{"compound": "orthorhombic BiYO3", "space_group": "No. 62", "system": "N_O center, site 8d at 0.18 0.57 0.66, in the growth that favours it most", "method": "r2SCAN with HSE06 band edges", "formation energy (charge +3, Fermi level at VBM) [eV]": 2.10, "formation energy (charge +2, Fermi level at VBM) [eV]": 2.44, "formation energy (charge 0, Fermi level at VBM) [eV]": 3.82, "formation energy (charge -1, Fermi level at VBM) [eV]": 4.62}
{"compound": "PbZnO2", "space_group": "P4mm", "system": "sheet, 2 layers", "method": "DFT-LDA", "energy of cleavage [J/m²]": 0.2}
{"compound": "LaIn2Ge", "space_group": "P4mm", "method": "r²SCAN", "remark": "metallic, and in good metals electrons carry most of the heat", "electronic thermal conductivity κ_e at 300 K estimated using the Wiedemann-Franz law [W/(m K)]": 25, "ratio of bulk modulus to shear modulus": 1.63, "P-wave velocity V_P [km/s]": 3.85, "sound velocity v_T (shear mode) [km/s]": 2.24, "average sound velocity [km/s]": 2.48, "Θ_D [K]": 249, "κ_L,min [W/(m K)]": 0.52}
{"compound": "orthorhombic HfCa2O4", "space_group": "No. 55", "method": "r²SCAN", "abs(C_Q) for Hf [MHz]": 2154, "position of the highest-frequency peak in the hafnium NQR spectrum [MHz]": 432}